{"formula": "AlScN2", "sg": "P4/mmm", "xc": "PBE", "volume of the conventional unit cell (4 atoms) [Å³]": 40.82}
{"formula": "V4NiRu5", "sg": "P4/mmm", "xc": "r²SCAN", "conventional cell volume [Å³]": 131.4, "number of formula units Z": 1}
{"formula": "CaLiSb", "sg": "Pnma", "xc": "r²SCAN", "unit-cell volume (12 atoms) [Å³]": 294.8}
{"formula": "HfZr2Ni4Ge4", "sg": "Immm", "xc": "HISS", "unit-cell volume [Å³]": 322.4, "number of formula units Z": 2}
{"formula": "PdSr2H4", "sg": "I4/mmm", "xc": "PET-MAD-S 1.6 (machine-learned potential)", "unit cell volume (Z = 2) [Å³]": 207.7}
{"formula": "Ca3Co2O5", "sg": "C2", "xc": "r²SCAN+U", "unit cell volume (20 atoms) [Å³]": 249.4, "volume per atom [Å³]": 12.47}
{"formula": "CoSc3Si3", "sg": "C2/m", "xc": "r²SCAN", "unit cell volume (Z = 4) [Å³]": 465.4}
{"formula": "Ga2TeSe", "sg": "P63mc", "xc": "PET-MAD-S 1.6+D3(BJ) (machine-learned potential)", "conventional cell volume (8 atoms) [Å³]": 217.8}
{"formula": "CSb7", "sg": "Fmmm", "xc": "r²SCAN+rVV10", "volume of the unit cell [Å³]": 1736, "number of formula units Z": 8}
{"formula": "CoF2", "sg": "P42/mnm", "xc": "SevenNet-l3i5 (machine-learned potential)", "volume of the conventional unit cell (6 atoms) [Å³]": 72.90}
{"formula": "TiTe2", "sg": "R3m", "xc": "r²SCAN+rVV10", "cell volume (hexagonal axes, 9 atoms) [Å³]": 251.0}
{"formula": "Nb2CN", "sg": "P4/mmm", "xc": "PBE", "unit cell volume (Z = 1) [Å³]": 44.10}
{"formula": "Al3Pt2", "sg": "P-3m1", "xc": "HSE06", "volume of the unit cell (Z = 1) [Å³]": 79.49, "volume per atom [Å³]": 15.90}
{"formula": "Ni4Zr3Ge4", "sg": "Immm", "xc": "r²SCAN", "cell volume (22 atoms) [Å³]": 329.4}
{"formula": "Rh4CuAl5", "sg": "P-6m2", "xc": "HSE06", "unit cell volume (10 atoms) [Å³]": 140.0}
{"formula": "TiVW2N2", "sg": "C2221", "xc": "PBE", "volume of the unit cell [Å³]": 280.0, "number of formula units Z": 4, "volume per atom [Å³]": 11.67}
{"formula": "Co3Pt2Fe3", "sg": "P-4m2", "xc": "r²SCAN", "conventional cell volume (8 atoms) [Å³]": 100.8}
{"formula": "spinel cadmium aluminum selenide", "xc": "PBE", "cell volume [Å³]": 1318, "number of formula units Z": 8, "volume per atom [Å³]": 23.54}
{"formula": "PtNi3ScLa3", "sg": "Pmm2", "xc": "r²SCAN", "volume of the conventional unit cell (Z = 1) [Å³]": 175.8, "volume per atom [Å³]": 21.98}
{"formula": "SnK2GeBr6", "sg": "R3", "xc": "PBEsol", "volume of the unit cell (hexagonal axes) [Å³]": 1012, "number of formula units Z": 3}
{"formula": "WNbGe2Si2", "sg": "Amm2", "xc": "PBE", "volume of the conventional unit cell [Å³]": 361.5, "number of formula units Z": 4}
{"formula": "zincblende zinc monosulfide", "xc": "PBE", "cell volume (8 atoms) [Å³]": 161.8, "volume per atom [Å³]": 20.23}
{"formula": "Al2In3Sb2As3", "sg": "Imm2", "xc": "PET-MAD-S 1.6+D3(BJ) (machine-learned potential)", "unit-cell volume [Å³]": 562.0, "number of atoms in the cell": 20, "volume per atom [Å³]": 28.10}
{"formula": "Zn3MgSr4", "sg": "P4/mmm", "xc": "PET-OMAD-S (machine-learned potential)", "cell volume [Å³]": 236.2, "number of atoms in the cell": 8}